{"compound": "(Al2O3)0.411(SiO2)0.45(B2O3)0.14 glass", "method": "r²SCAN+rVV10", "remark": "a learned potential made the glass", "vibrational entropy at 300 K [k_B per atom]": 1.62, "zero-point energy [meV/atom]": 102}
{"compound": "Ge10Sb11Te12Se67 glass", "method": "r²SCAN+rVV10", "remark": "a learned potential made the glass", "vibrational entropy at 300 K [k_B per atom]": 5.30, "zero-point energy [meV/atom]": 23.9}